Simulation summary

## ZrTi₂ZnN [P4/mmm]
r2SCAN results
volume per atom: 15.0 Å³ per atom

## Sr₂Sn [Pnma]
r2SCAN results
B/G ratio: 1.67
speed of sound (longitudinal): 3.37 km s⁻¹
speed of sound (transverse waves): 1.95 km s⁻¹
mean sound velocity vm: 2.16 km s⁻¹
θD: 191 K
amorphous limit of the lattice thermal conductivity: 0.36 W m⁻¹ K⁻¹

## Ca₃PtGa₃Sn₂ [P6̄2m]
r2SCAN results
5d orbital population per Pt atom (occupied states): 9.1
occupied Pt 5d band center relative to the Fermi level: -3.19 eV
4s orbital population per Ga atom (occupied states): 1.2
occupied Ga 4s band center relative to the Fermi level: -6.25 eV
4p orbital population per Ga atom (occupied states): 2.4
occupied Ga 4p band center relative to the Fermi level: -3.03 eV

## Ta₅W₄Mo [P4/mmm]
PBEsol results
softest optical mode frequency at q = 0 (negative if unstable): 42.20 cm^-1

## alpha-Mg₃Sb₂
r2SCAN+rVV10 results
average on-site harmonic force constant for magnesium: 59 N/m
average on-site harmonic force constant for antimony: 94 N/m

## Au₆GaSb₂ [C2/m]
r2SCAN results
bare plasma frequency ωpl: 4.56 eV
rms electron group velocity at EF: 7.22 ×10⁵ m/s
resistivity–mean free path product (ρλ): 18.3 ×10⁻¹⁶ Ω m²
min. plasma freq.: 4.27 eV
Drude plasma energy (maximum over directions): 4.92 eV
electrical resistivity times electron mean free path (ρ·λ) for transport along the best axis: 16.3 ×10⁻¹⁶ Ω m²

## V₂GeN [P6₃/mmc]
r2SCAN results
softest optical mode frequency at q = 0 (negative if unstable): 107.0 cm^-1

## NbAs [I4₁md], 300 K
r2SCAN results
remark: metallic, and in good metals electrons carry most of the heat; the lattice part leaves out scattering by electrons, so may be too high
lattice component of thermal conductivity (κl): 49 W m⁻¹ K⁻¹
kL (no isotope scattering): 49 W m⁻¹ K⁻¹
κL at 100 nm grain size: 27 W m⁻¹ K⁻¹
thermal diffusivity of the lattice: 23 mm²/s
isochoric heat capacity per unit volume: 2.16 MJ/(m³ K)
specific-heat-weighted anharmonic phonon linewidth in percent of frequency: 0.19

## KTiPSe5 [C2/m]
HSE06 results
calculated E_gap: 1.72 eV

## InOF [P2₁/c]
r2SCAN+rVV10 results
heat of formation: -2.24 eV atom⁻¹

## Sn₂IF₃ [Cmcm], hole carriers
r2SCAN + spin-orbit coupling results
S at carrier concentration 1e+18 cm⁻³ and T = 300 K: 466 μV K⁻¹
S at carrier concentration 1e+19 cm⁻³ and T = 300 K: 272 μV K⁻¹
S at carrier concentration 1e+20 cm⁻³ and T = 300 K: 112 μV K⁻¹
S at carrier concentration 1e+21 cm⁻³ and T = 300 K: 81 μV K⁻¹

## CaCoSb2 [P4/nmm], at 6 GPa
PBEsol results
volume per atom: 20.4 Å³ per atom